trigonal PtAu$_2$ in P$\bar{3}$m1 by PBEsol+SOC → lowest optical phonon frequency at Γ (imaginary shown as negative) 54.80 1/cm
rhombohedral SrSnTe$_2$ in R$\bar{3}$m by r²SCAN+rVV10 shifted to the HSE06 gap → long-wavelength index of refraction 3.21, ε$_∞$ 10.3, refractive index at 589 nm 4.12, Δn(λ → ∞) 0.130, birefringence at 589 nm 0.522, direct-transition absorption onset at α = 1 × 10⁴ cm⁻¹ 1.95 eV
olivine LiFePO$_4$ by r²SCAN+U → hole effective mass along [001] 16 m₀
wurtzite MgTe in P6$_3$mc by r²SCAN+rVV10 → mean phonon frequency ⟨ω⟩ for Mg atoms 226 1/cm, mean phonon frequency ⟨ω⟩ for Te atoms 93 1/cm
orthorhombic SrYAgSe$_3$ in Cmcm, (010) surface plane, terminated by Sr over 2 Se, from the bulk band edges by HSE06 → conduction band minimum below the vacuum level 1.47 eV
cubic MgPtCuIn in F$\bar{4}$3m by PBEsol → formation enthalpy -0.41 eV atom⁻¹
delafossite PdCoO$_2$ in R$\bar{3}$m, uniaxial [1$\bar{1}$00] strain of -0.75% by HSE06 → D(E) averaged from about 0.2 eV below to about 0.2 eV above E$_F$ 0.077 states/eV per atom, strain energy 0.579 meV per atom, uniaxial normal stress (compression negative) -2.429 GPa
SnCuLa3Se7 in P63, Bi dopant on a Se site (Bi_Se) (site 1 of 3), 1/14 substitution by LDA → M$_{tot}$ per cell 1 Bohr magnetons, largest local magnetic moment (spin contribution) 0.537 Bohr magnetons
BaDy2CuO5 in Pnma, at 300 K by r2SCAN → single-grain lattice thermal conductivity κ$_l$ (a axis, 100 nm grain) 2.8 W m⁻¹ K⁻¹, κ$_L$ along b in a single 100 nm grain 3.3 W m⁻¹ K⁻¹, κ$_L$ ∥ c (within one 100 nm grain) 2.4 W m⁻¹ K⁻¹
orthorhombic Ba$_2$PdO$_3$ in Immm, (001) surface plane, terminated by O over Ba, from the bulk band edges by HSE06 → surface ionization potential 3.27 eV
orthorhombic CaO$_2$ in Cmcm by HSE06 → lattice parameter along the a axis 4.603 Å, lattice parameter b 8.133 Å, c 4.584 Å, ρ$_{calc}$ 2.790 g/cc, average nearest-neighbor distance ⟨d$_{NN}$⟩ 1.781 Å; vs lab value: CaO2 (I4/mmm): density 3.23 g/cm³
interface of GaAs$_{1-x}$P$_x$ (x = 0.875) with Al$_x$Ga$_{1-x}$P (x = 0.8125) grown on GaP(001) by HSE06 + spin-orbit coupling → CBM of Al$_{0.8125}$Ga$_{0.1875}$P relative to GaAs$_{0.125}$P$_{0.875}$ -0.482 eV, VBM of GaAs$_{0.125}$P$_{0.875}$ relative to Al$_{0.8125}$Ga$_{0.1875}$P 0.596 eV, calculated band gap of GaAs$_{0.125}$P$_{0.875}$ 2.095 eV, calculated band gap of Al$_{0.8125}$Ga$_{0.1875}$P 2.208 eV
rhombohedral KLaTeSe in R3m by r²SCAN+rVV10 → formation enthalpy -1.91 eV atom⁻¹
CeNp3S4 in Cmmm by r2SCAN → formation enthalpy -2.14 eV atom⁻¹
orthorhombic CrN in Cmcm by r2SCAN → EFG V$_{zz}$ (Cr) -2.08 ×10²¹ V/m², (V$_{xx}$ − V$_{yy}$)/V$_{zz}$ at the Cr site 0.45, magnitude of the Cr quadrupole coupling constant 7.55 MHz, highest Cr NQR frequency 3.90 MHz, EFG V$_{zz}$ (N) 0.67 ×10²¹ V/m², (V$_{xx}$ − V$_{yy}$)/V$_{zz}$ at the N site 0.29
orthorhombic Mg$_2$Si in Pnma, (100) surface plane by RPBE → DFT-RPBE adsorption energy E$_{ads}$ of N 0.04 eV